DFT results

r²SCAN run on Ca4MgAl2Si3O14 (space group P1) finished: highest electromechanical coupling k² in the thickness-shear mode = 2.5 %, maximum e_31,f = 0.52 C/m², maximum piezoelectric energy-harvesting figure of merit (FOM) = 2.7 GPa
r²SCAN run on Au3SbS3 (space group R3c) finished: highest electromechanical coupling k² in the thickness-shear mode = 3.7 %, maximum e_31,f = 0.11 C/m², maximum piezoelectric energy-harvesting figure of merit (FOM) = 0.11 GPa
r²SCAN+rVV10 and r²SCAN run on orthorhombic diindium tritelluride (In2Te3) (space group Imm2, No. 44) finished: highest electromechanical coupling k² in the thickness-shear mode = 3.0 %, maximum e_31,f = 0.16 C/m², maximum piezoelectric energy-harvesting figure of merit (FOM) = 0.2 GPa
r²SCAN run on tetragonal CaAgInF6 (space group P4_2nm, No. 102) finished: highest electromechanical coupling k² in the thickness-shear mode = 0.1 %, maximum e_31,f = 0.05 C/m², maximum piezoelectric energy-harvesting figure of merit (FOM) = 0.04 GPa
r²SCAN run on LaSnSbO6 (space group P312) finished: highest electromechanical coupling k² in the thickness-shear mode = 0.2 %, maximum e_31,f = 0.19 C/m², maximum piezoelectric energy-harvesting figure of merit (FOM) = 0.3 GPa
r²SCAN run on tetragonal ordered Cd0.5Zn0.5GeAs2 (space group I-4, No. 82) finished: highest electromechanical coupling k² in the thickness-shear mode = 0.2 %, maximum e_31,f = 0.21 C/m², maximum piezoelectric energy-harvesting figure of merit (FOM) = 0.3 GPa
r²SCAN run on tetragonal ordered ZnSn0.5Ge0.5As2 (space group I-4, No. 82) finished: highest electromechanical coupling k² in the thickness-shear mode = 0.2 %, maximum e_31,f = 0.14 C/m², maximum piezoelectric energy-harvesting figure of merit (FOM) = 0.1 GPa
r²SCAN run on orthorhombic Ti3GeO8 (space group C222, No. 21) finished: highest electromechanical coupling k² in the thickness-shear mode = 0.9 %, maximum e_31,f = 0.60 C/m², maximum piezoelectric energy-harvesting figure of merit (FOM) = 2.0 GPa
r²SCAN+rVV10 and r²SCAN run on Cd4Te3S (space group Pmn21) finished: highest electromechanical coupling k² in the thickness-shear mode = 1.2 %, maximum e_31,f = 0.21 C/m², maximum piezoelectric energy-harvesting figure of merit (FOM) = 0.47 GPa
r²SCAN run on cubic PtAsP (space group P2_13, No. 198) finished: highest electromechanical coupling k² in the thickness-shear mode = 0.0 %, maximum e_31,f = 0.01 C/m², maximum piezoelectric energy-harvesting figure of merit (FOM) = 0 GPa
r²SCAN+U and HSE06 run on cubic Cr3B7O13Cl boracite finished: highest electromechanical coupling k² in the thickness-shear mode = 8.9 %, maximum e_31,f = 1.27 C/m², maximum piezoelectric energy-harvesting figure of merit (FOM) = 12.4 GPa
r²SCAN run on monoclinic yttrium polyphosphate (YP3O9) (space group Cc, No. 9) finished: highest electromechanical coupling k² in the thickness-shear mode = 1.2 %, maximum e_31,f = 0.23 C/m², maximum piezoelectric energy-harvesting figure of merit (FOM) = 1.1 GPa
r²SCAN+rVV10 and r²SCAN run on cinnabar-type mercuric selenide finished: highest electromechanical coupling k² in the thickness-shear mode = 12.3 %, maximum e_31,f = 0.86 C/m², maximum piezoelectric energy-harvesting figure of merit (FOM) = 4.1 GPa
r²SCAN run on monoclinic Cu2CdSiSe2S2 (space group C2, No. 5) finished: highest electromechanical coupling k² in the thickness-shear mode = 1.6 %, maximum e_31,f = 0.26 C/m², maximum piezoelectric energy-harvesting figure of merit (FOM) = 0.7 GPa
r²SCAN run on triclinic ordered CaTiGe0.25Si0.75O5 (space group P1, No. 1) finished: highest electromechanical coupling k² in the thickness-shear mode = 2.3 %, maximum e_31,f = 1.07 C/m², maximum piezoelectric energy-harvesting figure of merit (FOM) = 2.5 GPa
r²SCAN run on orthorhombic SrZn(AsO4)(OH) (space group P2_12_12_1, No. 19) finished: highest electromechanical coupling k² in the thickness-shear mode = 1.3 %, maximum e_31,f = 0.28 C/m², maximum piezoelectric energy-harvesting figure of merit (FOM) = 0.94 GPa